Calculated properties

Formula & Space group & Functional & Result \\
\hline
Al3MgY5 & P63/mcm & r²SCAN & net moment per formula unit 0.00 μB \\
Ir2BaB2 & I4/mmm & PBE & magnetic moment 0.00 μB per formula unit \\
tribarium diantimonide & R-3c & r2SCAN+rVV10 & net magnetic moment per formula unit 0.00 μB \\
TaNbGe2As6 & P2/m & r2SCAN+rVV10 & magnetic moment per formula unit 0.00 μB \\
NaV6O15F & Amm2 & r²SCAN & net magnetic moment 0.00 μB/formula unit \\
Sc4SiS2 & R-3m & r²SCAN & net moment 1.46 μB per formula unit \\
PtLi & Pm-3m & r2SCAN+rVV10 & net moment 0.00 μB per formula unit \\
Au2RbCs & P4/mmm & r2SCAN+rVV10 & magnetic moment per formula unit 0.00 μB \\